DFT results

formula	symmetry	system	theory	remark	result	lab value
As$_{4}$S$_{15}$Sr$_{9}$	R3m, #160	-	r2SCAN+rVV10 shifted to the HSE06 gap	-	refractive index at long wavelengths 2.31; electronic permittivity 5.33; refractive index at 589 nm 2.45; birefringence at long wavelengths 0.058; birefringence at 589 nm 0.040; Abbe number 10	-
Fe$_{4}$P$_{4}$Sc$_{3}$	Immm, #71	-	DFT-r2SCAN	-	field gradient Vzz (Fe) -1.59 ×10²¹ V/m²; field gradient's asymmetry (Fe) 0.71	-
P$_{4}$Ru$_{6}$Sc	P$\bar{6}$m2, #187	-	DFT-r2SCAN	-	states at the Fermi level per eV per atom of its element (Sc 3d) 0.29; states at the Fermi level per eV per atom of its element (Ru 4d) 0.50; states at the Fermi level per eV per atom of its element (P 3p) 0.13	-
Ca$_{3}$CsNb$_{8}$O$_{16}$	P2/c, #13	-	DFT-r2SCAN	-	density 5.51 g/cm³; energy above competing phases 16 meV/atom; cohesive energy 6.54 eV/atom; states at Fermi level 0.08 per eV per atom	-
Al$_{2}$As$_{6}$BGa$_{3}$	P1, #1	Si replacing Al ($\mathrm{Si_{Al}}$) (site 1 of 2), 1 in 4	DFT-HSE06	-	substitution energy 2.0 eV	-
Co$_{2}$Hf$_{6}$Pt	Immm, #71	-	DFT-r2SCAN	-	states at the Fermi level 0.63 per eV per atom	-
CaIrSiN	P4/nmm	-	DFT-r2SCAN	-	permittivity at 633 nm (ε1) 3.4; permittivity at 633 nm (ε2) 9.4	-
PbSb2O6-type SrSb2O6	P-31m	(10-10) surface, ending in half a plane of SrO2 over Sb, from the bulk band edges	DFT-r2SCAN	-	surface electron affinity 3.3 eV	-
Mg$_{3}$Se$_{2}$Te	Cc, #9	neutral vacancy on the Mg sublattice ($\mathrm{V_{Mg}}$), site 4a at 0.03 0.41 0.02, Mg-rich	r2SCAN+rVV10	-	change of net moment 0.0 μB	-
Co$_{2}$Ir$_{3}$Zn$_{3}$	P$\bar{6}$m2, #187	-	DFT-r2SCAN	-	volume 13 Å³/atom	-
In4AlN5	R3m	-	r2SCANh	-	volume 14 Å³/atom	-
InS$_{4}$Ta	P6$_{3}$/mmc, #194	-	r2SCAN+rVV10	-	volume 21 Å³/atom	-
CsNpSe$_{3}$	Pm$\bar{3}$m, #221	-	DFT-HSE06	-	calculated gap of one spin 3.06 eV	-
CaMgSb$_{2}$	I4/mmm, #139	-	PET-OMAD-S (machine-learned potential)	-	lowest optical phonon at the zone centre (negative if imaginary) -47.58 cm⁻¹	-
ST12 Ge	-	at 600 K	DFT-r2SCAN	-	lattice thermal conductivity 8.2 W/(m K); isotopically pure lattice thermal conductivity 8.3 W/(m K); lattice thermal conductivity in 100 nm grains 3.5 W/(m K); lattice thermal diffusivity 4.2 mm²/s; isochoric heat capacity 1.95 MJ/(m³ K); heat capacity weighted anharmonic linewidth percent of frequency 1.3	-
antipovite (Cu$_{5}$O$_{10}$P$_{2}$)	-	(0 0 1) face, terminated by 2 O, with Cu beneath	DFT-r2SCAN	-	moment within spheres of topmost atoms (Cu) 0.57 μB	-
Mg$_{5}$Ni$_{9}$P$_{7}$	P$\bar{6}$, #174	-	DFT-r2SCAN	-	absorption of a small sphere in water (400 to 700 nm) 17 μm²/μm³; absorption of a small sphere in water (700 to 1350 nm) 6.1 μm²/μm³	-
PdPt$_{2}$Sb$_{2}$	R$\bar{3}$m, #166	-	HISS	-	lowest optical phonon at the zone centre (negative if imaginary) 67.97 cm⁻¹	-
CaGeO$_{5}$Zr	P$\bar{1}$, #2	-	r2SCAN+rVV10	-	density 4.48 g/cm³; energy above competing phases 23 meV/atom; cohesive energy 6.34 eV/atom	-
AlBiO$_{3}$	I4/mcm, #140	-	DFT-r2SCAN	-	formation energy -2.2 eV/atom	-
Au$_{3}$GeMg$_{4}$	P4/mmm, #123	-	DFT-r2SCAN	-	width of hyperbolic range 0.00 eV; mean interband ε2 from 800 to 2500 nm 43	-
B$_{2}$IrNiSr	I$\bar{4}$m2, #119	-	DFT-r2SCAN	-	density of states within about 0.2 eV of the Fermi level 0.350 states/eV per atom	-
Al$_{x}$Ga$_{1-x}$N (x = 0.5)/In$_{0.25}$Al$_{0.6875}$Ga$_{0.0625}$N interface, pseudomorphic on GaN(0001)	-	-	HSE06 with spin–orbit coupling	-	calculated first layer's gap 4.121 eV; calculated second layer's gap 3.495 eV	-
cubic Na$_{2}$S	-	N replacing S ($\mathrm{N_{S}}$), in the growth that favours it most	r2SCAN with HSE06 band edges	-	formation energy with Fermi level at valence band top (charge +2) 0.69 eV; formation energy with Fermi level at valence band top (charge +1) 1.34 eV; formation energy with Fermi level at valence band top (charge 0) 2.42 eV; formation energy with Fermi level at valence band top (charge -1) 5.12 eV	-
GeK$_{2}$MgSe$_{4}$	I$\bar{4}$2m, #121	-	AM05	doubtful	hole mass (harmonic mean over directions) 1.246 m_e	-
CrS$_{6}$Ti$_{2}$Tl$_{2}$	P$\bar{1}$, #2	-	r2SCAN shifted to the HSE06 gap	-	calculated onset above band gap 0.05 eV; onset of direct absorption at 10 per μm 1.70 eV; efficiency of an ideal solar cell 0.5 μm thick by direct absorption 30.3 %	-
AgAlSiS4	I-4	-	DFT-r2SCAN	signs depend on the cell's orientation	second-harmonic coefficient (d14) -7.81 pm/V; second-harmonic coefficient (d31) 4.64 pm/V	-
CrGaO$_{6}$Sb	P4$_{2}$nm, #102	-	r2SCAN+U and HSE06	-	electronic permittivity 5.19; ionic permittivity 15.3; refractive index 2.28; birefringence 0.066; reflectance below the gap 0.152; electronic polarisability 12.9 Å³ per formula unit	-
Co$_{3}$Sb$_{4}$Th$_{3}$	I$\bar{4}$3d, #220	-	DFT-r2SCAN	-	unscreened plasma energy of free electrons 0.94 eV; lowest plasmon 15.55 eV; sunlight absorbed by an opaque piece 53 %; daylight through a 10 nm film 26 %; mean interband ε2 from 800 to 2500 nm 17	-
orthorhombic Sb$_{2}$Se$_{3}$	-	(1 0 0) face, Se-terminated, with Sb beneath, from the bulk band edges	r2SCAN+rVV10	-	surface electron affinity 4.4 eV	Sb2Se3 (Pnma): surface electron affinity = 4.15 eV
Cd$_{2}$O$_{3}$Zn	Imm2, #44	F replacing O ($\mathrm{F_{O}}$), site 4d at 0 0.15 0.78	r2SCAN with HSE06 band edges	further charges may be stable; Its formation energy is below zero at every Fermi level, so either the crystal takes up this defect in bulk, or a competing phase that would limit it isn't listed	transition level above valence band (+1/0) 1.25 eV; transition level below conduction band (+1/0) 0.01 eV	-
HfTi3Mn2	P4/mmm	-	DFT-r2SCAN	-	reflectance (450 nm) 43 %; reflectance (550 nm) 43 %; reflectance (633 nm) 49 %; reflectance (650 nm) 50 %	-